Calculated properties

When InSeS (C2/m, No. 12) is calculated with PET-MAD-S 1.6+D3(BJ) (machine-learned potential), the GH is 23.91 GPa, the Hill-averaged Young's modulus is 61.15 GPa and the VRH Poisson's ratio is 0.279.
When half-Heusler TiCoAs is calculated with PBEsol, the GH is 97.25 GPa, the Hill-averaged Young's modulus is 247.4 GPa, the elastic stiffness coefficient c11 is 303.7 GPa, the elastic stiffness coefficient c12 is 119.3 GPa and the elastic stiffness coefficient c44 is 100.8 GPa.
We ran PET-OMat-S (machine-learned potential) on AgAl3Bi2Se2 (P-4m2, No. 115) and found that its GH is 18.83 GPa, its Hill-averaged Young's modulus is 49.32 GPa, its elastic stiffness coefficient c11 is 77.29 GPa, its elastic stiffness coefficient c12 is 20.73 GPa, its elastic stiffness coefficient c13 is 34.31 GPa and its elastic stiffness coefficient c33 is 55.55 GPa.
When NiCu15 (P-6m2, No. 187) is calculated with SevenNet-0 (machine-learned potential), the GH is 40.91 GPa, the Hill-averaged Young's modulus is 112.0 GPa, the elastic stiffness coefficient c11 is 192.9 GPa, the elastic stiffness coefficient c12 is 116.6 GPa, the elastic stiffness coefficient c13 is 108.7 GPa and the elastic stiffness coefficient c33 is 230.0 GPa.
When HfZrSnS3Se3 (Cm, No. 8) is calculated with PET-OMAD-S+D3(BJ) (machine-learned potential), the GH is 27.37 GPa, the Hill-averaged Young's modulus is 68.25 GPa and the VRH Poisson's ratio is 0.247.
We ran PBEsol on Y2MoO6 (I-42m, No. 121) and found that its GH is 36.53 GPa, its Hill-averaged Young's modulus is 100.3 GPa, its elastic stiffness coefficient c11 is 165.1 GPa, its elastic stiffness coefficient c12 is 112.2 GPa and its elastic stiffness coefficient c13 is 106.1 GPa.
When AgCu2AsSO3 (Cm, No. 8) is calculated with MACE-MPA-0 (machine-learned potential), the GH is 20.27 GPa, the Hill-averaged Young's modulus is 55.37 GPa, the VRH Poisson's ratio is 0.366, the isotropic aggregate VP is 4.158 km/s, the polycrystalline transverse sound velocity is 1.911 km/s and the elastic Debye temperature θD is 262.4 K.
We ran PET-MAD-S 1.6 (machine-learned potential) on MgNa2SnSe4 (I-4, No. 82) and found that its GH is 7.20 GPa, its Hill-averaged Young's modulus is 19.60 GPa, its elastic stiffness coefficient c11 is 48.86 GPa, its elastic stiffness coefficient c12 is 23.23 GPa, its elastic stiffness coefficient c13 is 23.86 GPa and its elastic stiffness coefficient c33 is 20.15 GPa.